Calculated properties

Crystal & Symmetry & Method & Unit cell volume [Å³] & Number of atoms in the cell \\
\hline
HfSi$_6$C$_7$ & Imm2, orthorhombic & HSE06 & 307.0 & 28 \\